Computed values

Compound & Symmetry & Theory & Remark & Result \\
\hline
AlB2-type MgB2 & P6/mmm & PET-OMAD-S (machine-learned potential) & - & unit cell volume (3 atoms) 28.44 Å³ \\
BaSrMgHgN & Pmmm & DFT (PBEsol) & - & cell volume V (15 atoms) 381.0 Å³ \\
Ag₅SnSe₆ & No. 12 & DFT (r2SCAN) & - & unit cell volume 521.7 Å³; number of formula units Z 2; volume per atom 21.74 Å³ \\
Ca₄Zr₃O₁₀ & No. 139 & DFT (PBEsol) & - & cell volume 474.1 Å³; number of atoms in the cell 34 \\
CsBiCdSeS₂ & No. 63 & r²SCAN+rVV10 & - & unit cell volume (Z = 4) 733.7 Å³; volume per atom 30.57 Å³ \\
Na₅Co₂S₄Br & No. 107 & DFT (r2SCAN) & - & volume of the unit cell (24 atoms) 512.9 Å³ \\
ZrPd₈Bi₂ & No. 2 & DFT (r2SCAN) & - & unit-cell volume 188.6 Å³; number of atoms in the cell 11; volume per atom 17.15 Å³ \\
LiRuCl₆ & No. 148 & hybrid DFT (HSE06) & not the ground state & volume of the conventional unit cell (hexagonal axes) 567.7 Å³; number of formula units Z 3; volume per atom 23.65 Å³ \\
CaV₂O₆ & No. 225 & PBE+U & - & unit cell volume 421.9 Å³; number of atoms in the cell 36; volume per atom 11.72 Å³ \\
Rb₂K₂OAt₂ & No. 139 & r²SCAN+rVV10 & - & cell volume 524.3 Å³; number of formula units Z 2 \\
LiF₂H & No. 166 & SCAN & - & unit cell volume (hexagonal axes) 97.46 Å³; number of atoms in the cell 12; volume per atom 8.122 Å³ \\
HfSe2 & P63/mmc & PBE+D3(BJ) & - & volume of the conventional unit cell (6 atoms) 145.6 Å³; volume per atom 24.26 Å³ \\